First-principles data

compound & space group & method & isotropic Eliashberg T_c [K] \\
\hline
Y2NbRu2 & C2/c, monoclinic & isotropic Eliashberg theory in r2SCAN & 2.5 \\